{"formula": "cubic Ir(111)/rhombohedral Sr3P2O8(0001) stack", "xc": "r²SCAN+rVV10", "smallest cross-interface atomic separation [Å]": 2.98, "interface dipole potential [eV]": 2.18}
{"formula": "V2OF4", "sg": "C2/c", "xc": "r²SCAN+U", "mean atomic spin moment of vanadium including its induced spin density [μB]": 2}
{"formula": "AgCuZnGeTe4", "sg": "I-4, no. 82", "case": "-1.5% (001) biaxial strain", "xc": "DFT (r2SCAN)", "minimum optical phonon frequency ω_min at the Γ point (imaginary modes negative) [cm-1]": 40.66}
{"formula": "CuAu(101) on La2O3(0001) (A-type sesquioxide structure)", "xc": "r²SCAN+rVV10", "remark": "this method failed a lab check: a work of adhesion's change between two substrates", "work of separation [J/m²]": 0.94, "effective work of adhesion min(W_sep, 2γ_metal) [J/m²]": 0.94, "wetting angle [°]": 110}
{"formula": "W2RuIr4Cu", "sg": "P3m1, no. 156", "case": "(11-20) face, thickness t = 5.5 Å", "xc": "DFT (r2SCAN)", "average DOS within approximately ±0.2 eV of the Fermi level [states/eV per atom]": 1.010}
{"formula": "AcGaSe3", "sg": "C2/m, no. 12", "xc": "hybrid DFT (HSE06)", "calculated E_gap [eV]": 2.2}
{"formula": "CsRb2KAu4", "sg": "R-3m, no. 166", "xc": "r²SCAN shifted to the HSE06 gap + spin-orbit coupling", "calculated absorption onset relative to the band gap [eV]": 1.15, "direct absorption edge (α = 10 μm⁻¹) [eV]": 2.04, "direct absorption coefficient at 589 nm [per μm]": 12, "ideal solar cell efficiency for a 0.5 μm thick absorber with direct absorption only [%]": 2.7}
{"formula": "FeGeO3", "sg": "C2/c, no. 15", "xc": "r²SCAN+U shifted to the HSE06 gap", "calculated absorption onset relative to the band gap [eV]": 1.67, "direct absorption edge (α = 10 μm⁻¹) [eV]": 4.93, "direct absorption coefficient at 589 nm [per μm]": 0.014, "ideal solar cell efficiency for a 0.5 μm thick absorber with direct absorption only [%]": 2.4}
{"formula": "Ge3Sb2Se3Te3", "sg": "R3m, no. 160", "xc": "r²SCAN+rVV10", "volume [A^3/atom]": 27}
{"formula": "NpMo2O6", "sg": "P42/mnm, no. 136", "xc": "r²SCAN+U", "E_hull [meV atom⁻¹]": 78, "crystal density [g/cm3]": 7.60, "E_form (SOC) [eV/atom]": -2.574}
{"formula": "beta-BaP2O6", "case": "at T = 300 K", "xc": "DFT (r2SCAN)", "a-axis κph within one 100 nm crystallite [W/(m·K)]": 2.7, "grain-interior phonon thermal conductivity parallel to b at 100 nm grain size [W/(m·K)]": 0.95, "intragrain lattice thermal conductivity along c for a grain size of 100 nm [W/(m·K)]": 0.97}
{"formula": "P21/m Ta2Se3(10-1) on Pnma Bi2S3(100)", "xc": "r²SCAN+rVV10", "remark": "this method failed a lab check: work of separation", "work of separation [J/m²]": 0.35}
{"formula": "Zn2SnGeN4", "sg": "I-4, no. 82", "xc": "DFT (r2SCAN)", "remark": "signs depend on the cell's orientation", "piezoelectric matrix element d14 (strain-charge form) [pC/N]": -4.0, "piezoelectric matrix element d15 (strain-charge form) [pC/N]": -0.5, "piezoelectric matrix element d31 (strain-charge form) [pC/N]": -0.8, "piezoelectric matrix element d36 (strain-charge form) [pC/N]": -3.7}
{"formula": "GaNb4S8", "sg": "F-43m", "xc": "rev-vdW-DF2", "formation energy per atom [eV/atom]": -1.1}
{"formula": "NaCl-type ScS", "xc": "DFT (r2SCAN)", "crystal density [g/cm3]": 3.62, "decomposition energy ΔEd (compound minus competing phases) [meV atom⁻¹]": 16, "energy of cohesion [eV/atom]": 5.60, "density of states at the Fermi energy [per eV per atom]": 0.51, "lab value": "density 3.66 g/cm³ (x-ray)"}
{"formula": "CaZn2As2", "sg": "P-3m1", "case": "(10-12) surface, ending in half a plane of Ca over Zn", "xc": "DFT (r2SCAN)", "surface energy γ [J/m²]": 0.7}
{"formula": "Zn2SiO4 phase II", "xc": "r²SCAN+rVV10", "crystal density [g/cm3]": 4.71, "decomposition energy ΔEd (compound minus competing phases) [meV atom⁻¹]": -19, "energy of cohesion [eV/atom]": 5.08, "lab value": "Zn2SiO4 (willemite, R-3): density 4 g/cm³ (specific gravity)"}
{"formula": "SrYNi2Si4", "sg": "Amm2, no. 38", "xc": "DFT (r2SCAN)", "electric field gradient (EFG) Vzz at strontium nuclei [×10²¹ V/m²]": 2.93, "ηQ(Sr)": 0.47, "magnitude of the Sr quadrupole coupling constant [MHz]": 21.6, "highest NQR transition frequency for Sr [MHz]": 3.53, "electric field gradient (EFG) Vzz at yttrium nuclei [×10²¹ V/m²]": 3.29, "ηQ(Y)": 0.58}
{"formula": "Pb3HgSSe3", "sg": "Cm, no. 8", "xc": "SG4", "calculated E_gap [eV]": 0.5}
{"formula": "Sr3Pd3Ga8", "sg": "Immm, no. 71", "xc": "DFT (r2SCAN)", "reflectance (λ = 450 nm) [%]": 56, "reflectance (λ = 550 nm) [%]": 59, "reflectance (λ = 633 nm) [%]": 58, "reflectance (λ = 650 nm) [%]": 59}
{"formula": "LaBiTe", "sg": "P4/nmm, no. 129", "case": "P incorporated on the Te sublattice (P_Te), substituted fraction x = 1/8", "xc": "hybrid DFT (HSE06)", "remark": "doubtful: it includes the strain energy of another functional's geometry", "substitutional energy [eV]": 2.1}
{"formula": "diamond-cubic Ge", "sg": "Fd-3m", "case": "As on Ge's site next to Sn on Ge's site", "xc": "hybrid DFT (HSE06)", "magnetic moment (q = +1) [μB]": 0}
{"formula": "Ba6Pt3Ag", "sg": "P21/m, no. 11", "xc": "DFT (r2SCAN)", "bulk resistivity times mean free path along the axis where the product is largest [×10⁻¹⁶ Ω m²]": 67.3}
{"formula": "cubic GaAs(110)/ferroelectric orthorhombic HfO2(110) stack", "xc": "r²SCAN+rVV10", "work of separation [J/m²]": 0.848, "smallest cross-interface atomic separation [Å]": 1.85, "interface dipole potential [eV]": 1.90}